| Compound | Symmetry | System | Method | Remark | Result | measured |
|---|---|---|---|---|---|---|
| cubic Ni2TiSn | Fm-3m, No. 225 | - | r2SCAN | - | 11 component of the elastic stiffness tensor in Voigt notation 199 GPa; 12 component of the elastic stiffness tensor in Voigt notation 160 GPa; 44 component of the elastic stiffness tensor in Voigt notation 80.6 GPa | - |
| monoclinic PdTcI6 | C2/m, No. 12 | - | r2SCAN+rVV10 | - | avg. spin mag. moment per Tc (own + induced) 3 μ_B | - |
| monoclinic NaAg2ICl8 | P2/m, No. 10 | - | r2SCAN+rVV10 shifted to the HSE06 gap | - | computed energy difference ΔE (absorption onset minus band gap) 0.08 eV; E_onset (direct absorption, α = 10/μm) 1.67 eV; absorption coefficient at 589 nm from direct transitions 1.2 per μm; ideal solar cell efficiency for a 0.5 μm thick absorber with direct absorption only 24.8 % | - |
| tetragonal Nb3Te2 | I4/mmm, No. 139 | - | optB86b-vdW | - | energy per unit area required to peel a layer from the bulk 30.7 meV/Å^2 | - |
| Sr2CaTe3 | P-3m1 | at 600 K | r2SCAN+rVV10 | - | cutoff frequency for 50% of the phonon heat transport in 100 nm grains 60 cm^-1; cutoff frequency for 90% of the phonon heat transport in 100 nm grains 94 cm^-1 | - |
| cubic Mg2PdPt | Fm-3m, No. 225 | - | r2SCAN | - | unscreened intraband plasma energy 7.26 eV; lowest plasmon excitation energy 15.16 eV; negative of the ratio of the real to the imaginary part of the permittivity at 633 nm 0.97; α_s (opaque sample) 25 %; daylight transmission at 10 nm thickness 35 %; average interband contribution to Im(ε) in the 800–2500 nm range 22 | - |
| tetragonal In7P2As2Sb3 | I-4m2, No. 119 | S_Sb (site 1 of 2), 1 of 6 replaced | HSE06 | - | computed gap between the highest occupied and lowest unoccupied levels 0.000 eV | - |
| monoclinic Fe9Al13Ge2 | P2/m, No. 10 | - | r2SCAN | - | max. atomic moment 1.17 μ_B; J_s 0.00 T; magnitude of the spin polarisation P at the Fermi energy 0.00 %; FM stabilisation energy against the most favourable competing order -25 meV per magnetic atom | - |
| GdLuCu2Si2 | P-3m1 | 1 + 1 superlattice | r2SCAN | - | formation enthalpy -0.69 eV per atom | - |
| 3R-molybdenum sulfoselenide | R3m, No. 160 | Cr_Mo, growth conditions giving the lowest defect formation energy | r2SCAN+rVV10 with HSE06 band edges | - | formation energy with the Fermi level at midgap 0.93 eV | - |
| monoclinic dirubidium carbonate (Rb2CO3) | P21/c, No. 14 | - | r2SCAN | - | √⟨u_a²⟩ of O at 298 K 0.135 Å; rms displacement of O along the b axis at 298 K 0.144 Å; square root of the c-axis mean-square displacement (MSD) of O at 298 K 0.200 Å | - |
| tetragonal BaMn2Bi2 | I4/mmm, No. 139 | - | r2SCAN+rVV10 | - | E_coh per atom 3.39 eV per atom; mass per unit volume 7.54 g/cc; ΔE_f with SOC -0.516 eV per atom | - |
| triclinic ordered Ni2Al0.5Ga0.5SiGe2 | P1, No. 1 | 1/1 superlattice | PBEsol | - | formation enthalpy -0.36 eV per atom | - |
| tetragonal Ti2Rh | I4/mmm, No. 139 | - | HSE06 | - | density of electronic states g(E) within roughly 0.2 eV on either side of the Fermi level 0.327 states/eV per atom; ⟨v_F⟩ 5.465 10⁵ m/s | - |
| non-crystalline Se-Si-Ge-As (22 at.% Si, 19 at.% Ge and 7 at.% As, balance Se) | - | - | r2SCAN+rVV10 | a learned potential made the glass; this method failed its lab check; its conductivities tend to be low | diffuson thermal conductivity (Allen-Feldman) at 300 K 0.173 W m⁻¹ K⁻¹; heat diffusivity at 300 K 0.130 mm²/s | - |
| hexagonal CaAu2Zn3 | P6/mmm, No. 191 | - | r2SCAN | - | Fermi-level DOS projected onto Ca 3d orbitals (per eV per Ca atom) 0.50; Fermi-level DOS projected onto Au 5d orbitals (per eV per Au atom) 0.064; Fermi-level DOS projected onto Zn 3d orbitals (per eV per Zn atom) 0.007 | - |
| ZnTa2O6 | Imm2 | - | r2SCAN | - | E_hull 47 meV atom⁻¹; E_coh per atom 6.57 eV per atom; mass per unit volume 8.01 g/cc; ΔE_f with SOC -2.743 eV per atom | - |
| orthorhombic Ca2Fe5B4 | Fmmm, No. 69 | - | r2SCAN | - | J_s 0.36 T; spin polarization at the Fermi level 58 % | - |
| orthorhombic ThRuH3 | Cmcm, No. 63 | - | r2SCAN | - | CIE L* 70; CIELAB a* (+ red, − green) 0.00; b* -2; metric chroma C*_ab 2 | - |
| monoclinic CaMo(PO4)2 | C2/m, No. 12 | - | r2SCAN+U | - | magnitude of C_Q(Mo) 8.27 MHz; highest ν_NQR(Mo) 2.36 MHz; EFG V_zz (P) -3.29 ×10²¹ V/m²; η_Q(P) 0.37 | - |
| monoclinic BaBi2F8 | C2/m, No. 12 | - | r2SCAN | - | computed spin-orbit-corrected direct band-gap energy 4.14 eV | - |
| monoclinic ScB3N4 | Pm, No. 6 | - | r2SCAN | - | average bond length from B to its 4 closest atoms 1.700 Å | - |
| orthorhombic Ce2NCl3 | Ibam, No. 72 | - | r2SCAN+U | - | rate of change of the band gap with pressure -14.5 meV/GPa; computed bandgap volume deformation potential α_V 0.69 eV; computed hydrostatic deformation potential of the lowest direct gap (dE/d ln V) 0.65 eV; fractional change in magnetic moment per fractional change in volume 0.04; bulk modulus B 47.7 GPa | - |
| Sc2Co2Sn | Immm | - | r2SCAN | - | real relative permittivity (n² − k²) at 633 nm 2.9; imaginary part of the dielectric function at 633 nm 20 | - |
| beta-ferrous sulphate | - | (100)-oriented surface, outermost layer O, subsurface S and 3 O, from the bulk band edges | r2SCAN+U | - | surface IP 8.45 eV | - |
| monoclinic K3GdF6 | P21/c, No. 14 | - | HSE06 | - | computed band gap E_g 8.22 eV | - |
| monoclinic ordered Ga0.25Al0.75As0.625Sb0.375 | Cm, No. 8 | V_As^0 (site 3 of 5), supercell size: 32 atoms | r2SCAN | - | mean outward relaxation of the nearest neighbours around the defect -0.143 Å; displacement d_max of the most displaced host atom 0.493 Å | - |
| tetragonal Sr2Ca2Sb2O | I4/mmm, No. 139 | - | r2SCAN+rVV10 shifted to the HSE06 gap | - | computed energy difference ΔE (absorption onset minus band gap) 0.12 eV; E_onset (direct absorption, α = 10/μm) 2.50 eV; absorption coefficient at 589 nm from direct transitions 4.9 per μm; ideal solar cell efficiency for a 0.5 μm thick absorber with direct absorption only 28.2 % | - |
| amorphous Si70Y25Al5 oxynitride with 26% N | - | - | a learned potential | - | ρ_mass 3.319 g/cc; number density 76.827 atoms/nm³; mean cation co-ordination number 4.633 | - |
| TlBiSe2 | Fd-3m | - | r2SCAN+rVV10 | - | elastic shear modulus 24 GPa; Young's modulus (Y) 61 GPa | - |
| monoclinic K3LaY2Se6 | C2/m, No. 12 | - | r2SCAN+rVV10 | - | effective electron mass in the b direction 0.54 mₑ; electron effective mass at 3° from the a axis 0.55 mₑ; electron effective mass at 3° from the normal to the ab plane 0.73 mₑ | - |
| cubic GdPdBi | F-43m, No. 216 | - | optB86b-vdW | - | modulus of elasticity in shear (isotropic) 37.1 GPa; isotropic modulus of elasticity E 96.7 GPa; Poisson's ratio of a randomly oriented polycrystal 0.303; C11 132 GPa; C12 56.7 GPa; C13 56.7 GPa | Young's modulus = 102 GPa (half-Heusler, polycrystal, PEM) |